Task: estimate the DFT (r2SCAN) result for monoclinic MgPb₃Sn₂Te₆ (space group C2/m).
Answer: volume of the unit cell 783.7 Å³ and number of formula units Z 2

Task: estimate the DFT (r2SCAN) result for orthorhombic CaTaNbO₄ (space group Pma2).
Answer: volume of the conventional unit cell (28 atoms) 350.8 Å³

Q: What does DFT (r2SCAN) give for tetragonal ScHfSb (space group P4/nmm)?
A: The volume of the conventional unit cell (Z = 2) is 137.0 Å³ and the volume per atom is 22.83 Å³.

Task: estimate the PET-OMAD-S+D3(BJ) (machine-learned potential) result for rhombohedral Zn₃InAlS₆ (space group R3m).
Answer: unit cell volume (hexagonal axes) 638.4 Å³ and number of formula units Z 3

Task: estimate the hybrid DFT (HSE06) result for monoclinic Na₂CrF₄ (space group P2₁/c).
Answer: cell volume (14 atoms) 182.5 Å³

Q: What does vdW-DF2 give for Ruddlesden-Popper Ba₃Zr₂S₇ (space group P4₂/mnm)?
A: The cell volume V (48 atoms) is 1373 Å³.

Task: estimate the CAM-B3LYP result for orthorhombic ordered Ba₀.₅Sr₀.₅CaCuN (space group Amm2).
Answer: volume of the conventional unit cell 367.9 Å³ and number of atoms in the cell 16

Task: estimate the WC result for tetragonal ordered LiGa₀.₅Al₀.₅O₂ (space group I-4).
Answer: unit-cell volume (16 atoms) 170.0 Å³

Q: What does DFT (PBE) give for trigonal PdTeSe (space group P3m1)?
A: The cell volume V is 68.06 Å³ and the number of atoms in the cell is 3.

Q: What does DFT (r2SCAN) give for MgAl (space group Pmma)?
A: The conventional cell volume is 75.24 Å³, the number of formula units Z is 2 and the volume per atom is 18.81 Å³.

Task: estimate the DFT (LDA) result for InGa3SeS3 (space group P3m1).
Answer: unit cell volume (8 atoms) 180.2 Å³ and volume per atom 22.52 Å³

Q: What does DFT (PBEsol) give for tetragonal Sc₅RhCu₄ (space group P4/mmm)?
A: The cell volume (Z = 1) is 165.0 Å³.